CuSrSbTe₃ (P2₁/m, monoclinic) was studied in r²SCAN+rVV10, where its bulk/shear modulus ratio equals 1.84, its longitudinal elastic wave velocity (vl) equals 3.33 km s⁻¹, its speed of sound (transverse waves) equals 1.87 km s⁻¹, its average sound velocity equals 2.08 km s⁻¹, its θD equals 198 K and its lower limit of lattice thermal conductivity equals 0.40 W m-1 K-1.